| Formula | Space group | Functional | Result |
|---|---|---|---|
| rhombohedral TcNb2Ba4O12 | No. 160 | r²SCAN | formation energy -2.9 eV/atom |
| MnTi2GeO6 | R3 | r2SCAN+U | average spin moment ms per Mn site including the moments it induces 5 μ_B |
| trigonal Ni2Te | No. 164 | r2SCAN+rVV10 | ε1 at 633 nm -0.46; imaginary permittivity ε″ at 633 nm 16 |
| monoclinic RhCs3F6 | No. 12 | SevenNet-0 (machine-learned potential) | formation energy -2.3 eV/atom |